Simulation summary

We ran r2SCAN+rVV10 on NaAuBr4 (space group P21/c) and found that its m_h* (4° from a*) is 1.9 m_e, its m_h* along b is 2.1 m_e and its hole eff. mass (4° from c) is 5.8 m_e.
We ran DFT (r2SCAN) on La3NpO7 (space group P-1) and found that its hole effective mass along a direction 12° from [01−1] is 11 m_e, its hole effective mass along a direction 12° from [111] is 12 m_e and its m_h* (22° from a*) is 18 m_e.